Simulation summary

MnZn6 (Cmmm) | DFT (PBEsol) | cell volume (14 atoms): 203.6 Å³ | volume per atom: 14.54 Å³
CaLa2O6Sn (R3) | MACE-MPA-0 (machine-learned potential) | cell volume (hexagonal axes): 456.5 Å³ | number of formula units Z: 3 | volume per atom: 15.22 Å³
O6Sr2TiZr (P4/mmm) | SevenNet-l3i5 (machine-learned potential) | unit-cell volume: 135.2 Å³ | number of formula units Z: 1 | volume per atom: 13.52 Å³
sinoite (disilicon dinitride oxide) | MACE-MPA-0 (machine-learned potential) | unit cell volume (Z = 4): 243.9 Å³